FeB-type titanium monoboride by r2SCAN -> calculated density 4.60 g cm⁻³, energy relative to competing phases -19 meV per atom, cohesive energy 6.33 eV per atom, DOS(EF) 0.45 per eV per atom [measured: density = 4.56 g/cm³, cohesive energy = 279 kcal/mol (298 K)]
GeO2 [I41/amd] by r2SCAN -> calculated density 5.60 g cm⁻³, energy relative to competing phases 83 meV per atom, cohesive energy 4.92 eV per atom [measured: GeO2 (phase not stated): density = 4.228 g/cm³ (298 K), cohesive energy = 5.01 eV per atom (heats of formation)]
SnSi6 [P63/mmc] by r2SCAN -> calculated density 3.28 g cm⁻³, energy relative to competing phases 211 meV per atom, cohesive energy 4.26 eV per atom, DOS(EF) 0.09 per eV per atom
CaBiO(PO4) [P21/c] by r2SCAN+rVV10 -> calculated density 5.45 g cm⁻³, energy relative to competing phases 34 meV per atom, cohesive energy 5.36 eV per atom
Cs4PtSn9 [I4mm] by r2SCAN+rVV10 -> calculated density 4.90 g cm⁻³, energy relative to competing phases 40 meV per atom, cohesive energy 3.22 eV per atom
ZnPo (zinc polonide) [F-43m] by r2SCAN -> calculated density 7.20 g cm⁻³, energy relative to competing phases -308 meV per atom, cohesive energy 2.14 eV per atom [measured: density = 7.2 g/cm³ (sphalerite)]
Nb3Co2Mg3 [P-62m] by r2SCAN -> calculated density 5.905 g cm⁻³, ⟨dNN⟩ 2.692 Å, a-axis lattice constant 7.330 Å, c-axis length 2.837 Å, mean bond length between the Mg site and its 12 nearest neighbours 2.943 Å
Sc2WRe5N12 [Amm2] by r2SCAN -> calculated density 10.01 g cm⁻³, cohesive energy 6.23 eV per atom, DOS(EF) 0.09 per eV per atom
InWO3 [Fd-3m] by r2SCAN -> calculated density 8.03 g cm⁻³, cohesive energy 5.56 eV per atom, DOS(EF) 0.517 per eV per atom
RbCa3FeNb3O13 [P21] by r2SCAN -> calculated density 4.49 g cm⁻³, cohesive energy 6.10 eV per atom
Ba2Au3ZnSn4 [P-4m2] by r2SCAN -> calculated density 8.94 g cm⁻³
Pt7Li3 [C2/m] by PBEsol -> calculated density 16.48 g cm⁻³, ⟨dNN⟩ 2.660 Å, a-axis lattice constant 13.79 Å, lattice constant b 3.831 Å, c-axis length 5.388 Å, lattice parameter β (conventional cell) 101.0 deg
glassy 37In2O3–46.6ZnO–8.2SiO2–8.2SnO2 (mol%) by r2SCAN+rVV10 (remark: a learned potential made the glass) -> mass density (ρ) 6.21 g cm⁻³
Al3CrO6 [R3] by r2SCAN -> calculated density 4.32 g cm⁻³, energy relative to competing phases 21 meV per atom, cohesive energy 6.20 eV per atom
glassy 64.2SnO2–25.8In2O3–10.1WO3 (mol%) by r2SCAN+rVV10 (remark: a learned potential made the glass) -> mass density (ρ) 6.709 g cm⁻³, modulus of elasticity in tension 106 GPa, mean cationic coordination number ⟨CN⟩ 5.77, average bond length 2.085 Å, ΔE_form -1.81 eV per atom
Nb3Ni3C [Fd-3m] by PBEsol -> calculated density 8.74 g cm⁻³, energy relative to competing phases 74 meV per atom, DOS(EF) 1.33 per eV per atom